Computed values

Ag2GeO3 [P212121] was studied in HSE06, on the structure from r²SCAN, of the electrons alone, at long wavelengths, where its refractive index in HSE06 equals 2.080 and its birefringence in HSE06 equals 0.029.
In experiments on MgO (Fm-3m), the refractive index is 1.7 (at 2200 nm, 298 K). MgO [Fm-3m] was studied in HSE06, on the structure from r²SCAN, of the electrons alone, at long wavelengths, where its refractive index in HSE06 equals 1.724 and its birefringence in HSE06 equals 0.000.